Computed values

## Cu₃AsS₂ (space group Imm2, No. 44)
r2SCAN, from the Fermi surface results
direction-averaged plasma frequency: 3.98 eV